First-principles data

trigonal Pt2Rh7 (space group P-31m); PET-MAD-S 1.6 (machine-learned potential); cell volume (Z = 1) 127.0 Å³
tetragonal Ta4ScC5 (space group I4/m); r²SCAN; cell volume 224.8 Å³; number of formula units Z 2; volume per atom 11.24 Å³